Calculated properties

## ferroelectric LiTaO3 in R3c
Meep, on r2SCAN with the gap of HSE06 results
flat-lens zone efficiency at λ = 532 nm: 33.7 %